According to r2SCAN with HSE06 band edges, the $\mathrm{K_{Ba}}$ defect in AlBaNbO$_{5}$ [C2/c, No. 15] (remark: further charges may be stable) has a ZPL energy for electron capture by the 0 charge state of 3.30 eV, a relaxation energy for electron capture in charge state 0 of 1.45 eV, a mean phonon energy of the q → q − 1 electron-capture transition with q = 0 of 52 meV, a lower-bound Huang-Rhys factor for capture of an electron by the defect with charge 0 of 27.6, a classical ΔE$_{b}$ for nonradiative electron capture at charge 0 of 0.59 eV and an E$_{em}$ (radiative e⁻ capture, initial charge 0) of 1.85 eV. According to r2SCAN with HSE06 band edges, the $\mathrm{N_{O}}$ defect in B$_{2}$Ba$_{2}$CaO$_{6}$ [C2/m, No. 12] (on the 8j site with fractional coordinates 0.02, 0.28, 0.27) has a ZPL energy for electron capture by the 0 charge state of 3.05 eV, a relaxation energy for electron capture in charge state 0 of 1.01 eV, a mean phonon energy of the q → q − 1 electron-capture transition with q = 0 of 79 meV, a lower-bound Huang-Rhys factor for capture of an electron by the defect with charge 0 of 12.8, a classical ΔE$_{b}$ for nonradiative electron capture at charge 0 of 1.02 eV and an E$_{em}$ (radiative e⁻ capture, initial charge 0) of 2.04 eV.